Simulation summary

* InScTi2Ag2 in I4mm: r2SCAN meta-GGA unit cell volume (24 atoms) 452.5 Å³
* Tl<sub>3</sub>VSe<sub>4</sub> in I-43m, cubic: PET-OMAD-S (machine-learned potential) unit cell volume 449.2 Å³, number of formula units Z 2
* ZnSi<sub>5</sub> in Cmmm, orthorhombic: DFT (PBEsol) unit cell volume 173.9 Å³, number of formula units Z 2
* Pd<sub>2</sub>Au<sub>8</sub>Ag in C2/m, monoclinic: DFT (PBEsol) unit cell volume 362.1 Å³, number of formula units Z 2
* Ba<sub>2</sub>SnPbO<sub>6</sub> in P4/mmm, tetragonal: DFT (PBEsol) unit cell volume (10 atoms) 148.4 Å³
* AuSn<sub>2</sub> in Fm-3m, cubic: r2SCAN meta-GGA unit cell volume (Z = 4) 304.2 Å³, volume per atom 25.35 Å³
* ScInGaAl in Pmmm: HSE06 hybrid DFT unit cell volume (4 atoms) 75.81 Å³
* LaCoZn in P-62m, hexagonal: SevenNet-l3i5 (machine-learned potential) unit cell volume (9 atoms) 176.0 Å³
* LiNbO3-type ZnPbO<sub>3</sub>: HSE06 hybrid DFT unit cell volume (hexagonal axes) 364.6 Å³, number of formula units Z 6
* ordered Cd<sub>0.25</sub>Zn<sub>0.75</sub>Se<sub>0.25</sub>Te<sub>0.75</sub> in Amm2, orthorhombic: DFT-LDA unit cell volume (16 atoms) 437.8 Å³
* NiAu in P4/nmm, tetragonal: PET-OMat-S (machine-learned potential) unit cell volume 57.32 Å³, number of atoms in the cell 4
* NbAu<sub>2</sub> in P6/mmm, hexagonal: r2SCAN meta-GGA unit cell volume 51.60 Å³, number of formula units Z 1
* YRhZn in Cmcm, orthorhombic: r2SCAN meta-GGA unit cell volume (12 atoms) 225.0 Å³
* Ca<sub>2</sub>Mg<sub>2</sub>SiGe in P2<sub>1</sub>/m, monoclinic: HSE06 hybrid DFT unit cell volume 276.6 Å³, number of formula units Z 2
* beta-InSe in P63/mmc: optB88-vdW unit cell volume 248.3 Å³, number of formula units Z 4
* Mo3Rh4Ni in Cmm2: OFR2 unit cell volume 222.9 Å³, number of atoms in the cell 16
* ordered AlP<sub>0.5</sub>As<sub>0.5</sub> in P3m1, trigonal: DFT-LDA unit cell volume 253.8 Å³, number of atoms in the cell 12, volume per atom 21.15 Å³
* La2Ge2VN5 in C2/c: r2SCAN meta-GGA unit cell volume 658.0 Å³, number of atoms in the cell 40
* Cd4IBr7 in Pm: HSE06+D3 unit cell volume 372.1 Å³, number of formula units Z 1
* GaAsSe in Pbam, orthorhombic: r2SCAN meta-GGA unit cell volume 618.2 Å³, number of atoms in the cell 24
* ordered Cd<sub>0.5</sub>Hg<sub>0.5</sub>S<sub>0.5</sub>Se<sub>0.5</sub> in P3m1, trigonal: Stillinger-Weber (force field) unit cell volume (4 atoms) 105.7 Å³
* LuAuF<sub>6</sub> in R-3, rhombohedral: HSE06 hybrid DFT unit cell volume (hexagonal axes) 450.4 Å³, number of formula units Z 3, volume per atom 18.77 Å³
* Ti<sub>3</sub>Co<sub>2</sub>NiGeSi<sub>2</sub> in Pm, monoclinic: DFT (PBE) unit cell volume 119.9 Å³, number of atoms in the cell 9
* Pt<sub>2</sub>Sn<sub>3</sub> in P6<sub>3</sub>/mmc, hexagonal: DFT (PBEsol) unit cell volume 213.5 Å³, number of formula units Z 2